Simulation summary

Compound; Symmetry; Theory; Result
trigonal Mn3Fe2Se6; No. 164; r²SCAN; "volume of the conventional unit cell 244.8 Å³; number of formula units Z 1"
trigonal In2NP; No. 156; RPBE; "volume of the unit cell 87.95 Å³; number of formula units Z 1; volume per atom 21.99 Å³"
monoclinic Cu5V2O10; No. 14; r²SCAN+U; volume of the unit cell (68 atoms) 795.6 Å³
tetragonal AgNaNiF4; No. 107; PBEsol; unit cell volume (Z = 2) 182.4 Å³
rhombohedral Pd4Ag3; No. 166; r²SCAN; "cell volume V (hexagonal axes, 21 atoms) 331.8 Å³; volume per atom 15.80 Å³"
tetragonal ScZrTe; No. 129; r²SCAN; "unit-cell volume (6 atoms) 136.9 Å³; volume per atom 22.82 Å³"
Sn2SiGeO8; I-4m2; LDA; "cell volume V 259.7 Å³; number of formula units Z 2; volume per atom 10.82 Å³"
Ga3B2As5; R3m; PBEsol; unit-cell volume (hexagonal axes, 30 atoms) 567.8 Å³
rhombohedral SrSn2P2; No. 166; r²SCAN; "unit cell volume (hexagonal axes, 15 atoms) 393.2 Å³; volume per atom 26.21 Å³"
orthorhombic Ba2Ti3TaAs4O2; No. 65; PBEsol; unit cell volume (Z = 2) 470.9 Å³
tetragonal CdZn2Te3; No. 119; PBEsol; "cell volume 359.4 Å³; number of formula units Z 2"
CoGaGeO5; P-1; r²SCAN+U; "unit cell volume 320.6 Å³; number of formula units Z 4"
hexagonal NbReS2Te2; No. 187; rev-vdW-DF2; "volume of the unit cell 132.0 Å³; number of atoms in the cell 6"
monoclinic Li2FeO3; No. 12; PBEsol; "unit cell volume 191.1 Å³; number of atoms in the cell 24"
orthorhombic CNCl3; No. 62; r²SCAN+D4; "conventional cell volume 486.4 Å³; number of atoms in the cell 20; volume per atom 24.32 Å³"
cubic K2NaIrH6; No. 225; r²SCAN; conventional cell volume (Z = 4) 515.9 Å³